Compound, Space group, Case, Functional, Minimum optical phonon frequency ω_min at the Γ point (imaginary modes negative) [cm⁻¹], Mean clamped-ion dielectric constant, Orientationally averaged refractive index in the long-wavelength limit
monoclinic Ba3MoO6, C2/m, -0.75% (001) biaxial strain, r2SCAN meta-GGA, 75.63, 4.478, 2.116